Within HSE06+BSE, IrAgK2H6 (space group P-3m1) is found to have a lowest optically allowed excitonic transition energy of 3.069 eV and a refractive index at 589 nm including excitonic effects of 2.113. LiCoSi2O6 (space group R3) was studied in G0W0+BSE, where its lowest optically allowed excitonic transition energy equals 5.150 eV. Within HSE06+BSE, NiSrSO6 (space group P312) ((0001) biaxial strain, ε = +0.5%) is found to have a lowest optically allowed excitonic transition energy of 2.295 eV.